Computed values

At the r2SCAN+U, quasi-harmonic to first order, at constant pressure, with the electrons' part, if any level, RuTiLaO$_{6}$ (P6$_{3}$22) shows a C$_{P}$ (r²SCAN+U, T = 300 K) of 172.8 J/(mol K).
At the r2SCAN level, SrAu6Zn6 (Immm) shows a distance to the convex hull of 30 meV/atom, a cohesive energy per atom of 2.74 eV per atom, a DOS(E$_{F}$) of 0.27 per eV per atom, a bare linear specific-heat coefficient γ$_{b}$ of 8.3 mJ/(mol K²), a density of 12.41 g/cm3 and a ΔE$_{f}$ with SOC of -0.349 eV per atom.
At the r2SCAN level, Ga$_{2}$Sm (P6/mmm) shows a distance to the convex hull of 0.0 meV/atom, a DOS(E$_{F}$) of 0.38 per eV per atom, a bare linear specific-heat coefficient γ$_{b}$ of 2.67 mJ/(mol K²) and a density of 7.39 g/cm3.
According to r2SCAN, Ti5Se8 (C2/m) has a distance to the convex hull of 0.0 meV/atom, a cohesive energy per atom of 4.71 eV per atom, a DOS(E$_{F}$) of 0.40 per eV per atom, a bare linear specific-heat coefficient γ$_{b}$ of 12.1 mJ/(mol K²) and a density of 5.31 g/cm3.